[MACE-MPA-0 (machine-learned potential)] rhombohedral SrNiAuGa (R3m): min. optical phonon freq. at Γ (imag. as negative) = 67.33 cm^-1